Simulation summary

[r2SCAN+rVV10] InMgNiRh in No. 47: cell volume V = 59.39 Å³, number of atoms in the cell = 4
[r²SCAN] NiCoRu in No. 107: unit cell volume (Z = 2) = 70.80 Å³, volume per atom = 11.80 Å³
[LDA] LiBaF3 (lithium barium fluoride) in No. 221: unit-cell volume (5 atoms) = 59.30 Å³
[r²SCAN] V5CN4 in No. 187: unit cell volume (Z = 1) = 86.20 Å³
[r²SCAN] InLiF4 in No. 13: volume of the conventional unit cell (12 atoms) = 137.3 Å³
[r2SCAN+rVV10] Ba3GeSe4 in Pmn21: unit cell volume = 547.0 Å³, number of atoms in the cell = 16, volume per atom = 34.19 Å³
[r²SCAN] TcMnAc2O6 in No. 51: conventional cell volume (20 atoms) = 268.6 Å³
[SCAN] PtBiS in P213: unit cell volume = 251.5 Å³, number of formula units Z = 4